Simulation summary

Ni$_4$AuAl$_3$ (space group P4/mmm) / LDA / volume of the conventional unit cell (8 atoms) 95.01 Å³
K$_2$BaCdBiSb (space group I2$_1$2$_1$2$_1$) / vdW-DF3-opt1 / volume of the conventional unit cell 921.8 Å³ / number of formula units Z 4
Mg5S2Te3 (space group I-4m2) / GGA-PBEsol / volume of the conventional unit cell (20 atoms) 568.5 Å³
Mo$_2$CuRh (space group I4/mmm) / LDA / volume of the conventional unit cell (8 atoms) 108.9 Å³
YScAl2Ga2N6 (space group Pmm2) / PET-OMAD-S (machine-learned potential) / volume of the conventional unit cell (Z = 1) 123.3 Å³
Zr$_4$NbN$_4$ (space group I4/m) / r²SCAN / volume of the conventional unit cell 234.1 Å³ / number of formula units Z 2
WS$_2$ (tungsten disulfide) (space group P6$_3$/mmc) / r²SCAN+rVV10 / volume of the conventional unit cell 108.3 Å³ / number of atoms in the cell 6
Cs$_2$PbF$_6$ (space group P$\bar{3}$m1) / r²SCAN+rVV10 / volume of the conventional unit cell (Z = 1) 172.1 Å³
La2InGa2 (space group Cmmm) / r²SCAN / volume of the conventional unit cell (10 atoms) 265.3 Å³
GaAsSiO (space group P4/nmm) / r²SCAN / volume of the conventional unit cell 136.5 Å³ / number of atoms in the cell 8
Ga$_3$AlP$_2$As$_2$ (space group Fmm2) / GFN1-xTB (tight binding) / volume of the conventional unit cell 726.4 Å³ / number of formula units Z 4
B2 CoGa / LAK / volume of the conventional unit cell (2 atoms) 23.96 Å³
CrNbTe$_4$ (space group P2/m) / r²SCAN+rVV10 / volume of the conventional unit cell 164.9 Å³ / number of formula units Z 1
Zr6PtAg (space group Pm-3) / r²SCAN+SOC / volume of the conventional unit cell 165.6 Å³ / number of atoms in the cell 8
Al$_2$TaNbO$_8$ (space group Immm) / GGA-PBEsol / volume of the conventional unit cell 247.9 Å³ / number of formula units Z 2 / volume per atom 10.33 Å³
BaNi$_4$O$_8$ (space group R$\bar{3}$m) / LDA / volume of the conventional unit cell (hexagonal axes) 493.9 Å³ / number of formula units Z 3
Ta$_2$Pd$_3$ (space group I4/mmm) / SevenNet-l3i5 (machine-learned potential) / volume of the conventional unit cell 162.7 Å³ / number of formula units Z 2
Pd$_5$Cu$_4$ (space group I4/mmm) / MEAM (force field) / volume of the conventional unit cell 233.4 Å³ / number of atoms in the cell 18
La$_4$CoSb$_2$ (space group Cmmm) / vdW-DF-cx / volume of the conventional unit cell (14 atoms) 402.4 Å³
CaPdCu$_4$ (space group F$\bar{4}$3m) / HSE / volume of the conventional unit cell 360.2 Å³ / number of formula units Z 4
VNbO5 (space group P2/m) / GGA-PBE / volume of the conventional unit cell 226.9 Å³ / number of atoms in the cell 14 / volume per atom 16.21 Å³
Cu$_2$Sn (space group Fm$\bar{3}$m) / GGA-PBEsol / volume of the conventional unit cell 211.2 Å³ / number of atoms in the cell 12
Ga$_3$WN$_5$ (space group P2$_1$) / r²SCAN / volume of the conventional unit cell 932.4 Å³ / number of formula units Z 8 / volume per atom 12.95 Å³
Ni$_3$Cu (space group I4/mmm) / MACE-MPA-0 (machine-learned potential) / volume of the conventional unit cell 179.0 Å³ / number of atoms in the cell 16
In$_4$PAs$_3$ (space group I$\bar{4}$2m) / LDA / volume of the conventional unit cell 867.8 Å³ / number of formula units Z 4
MoTcP$_2$ (space group Pmn2$_1$) / r²SCAN / volume of the conventional unit cell 112.4 Å³ / number of atoms in the cell 8
AlSb (aluminum antimonide) (space group P4$_2$/mnm) / HSE / volume of the conventional unit cell (Z = 4) 247.3 Å³
Cd$_2$In$_3$GaO$_8$ (space group R$\bar{3}$m) / MACE-MPA-0+D3(BJ) (machine-learned potential) / volume of the conventional unit cell (hexagonal axes) 567.9 Å³ / number of formula units Z 3 / volume per atom 13.52 Å³
K$_4$ScTi$_3$Te$_8$ (space group R$\bar{3}$m) / r²SCAN / volume of the conventional unit cell (hexagonal axes, Z = 3) 1500 Å³
CaPdO$_3$ (space group P6$_3$22) / r²SCAN / volume of the conventional unit cell 136.2 Å³ / number of atoms in the cell 10
La$_2$Yb$_2$Sb$_3$ (space group I2$_1$3) / r²SCAN / volume of the conventional unit cell (28 atoms) 873.3 Å³ / volume per atom 31.19 Å³
Ta$_2$CrB$_2$ (space group P4/mbm) / r²SCAN / volume of the conventional unit cell (10 atoms) 112.7 Å³